DFT results

With hybrid DFT (HSE06), we obtain for the vacancy-Cl pair (V_{Se}–Cl_{Se}) in cubic zinc selenide (remark: the host may rearrange around Cl_Se–v_Se(+1); the host may rearrange around Cl_Se–v_Se(0)) a metastable (+/0) charge transition level above the VBM of 2.05 eV and a metastable (+/0) charge transition level below the CBM of 0.36 eV.

Calculations on Ca3Au5 in P-62m with DFT (r2SCAN) yield a ΔH_f of -0.80 eV per atom.